Boltzmann equation in the hybrid HSE06 predicts that RbV(HPO3)2 [Cmc21] has a relative weight of the Wigner coherence term in κ_lat at room temperature (BTE with the HSE06 hybrid functional) of 18.95 % and a HSE06 mean relative line width of the phonon modes at room temperature from the Peierls-Boltzmann equation of 4.10 %.